DFT-PBEsol predicts that zinc silicon nitride (ZnSiN2) in R-3m, No. 166 has a birefringence (extraordinary less ordinary index) of 0.160.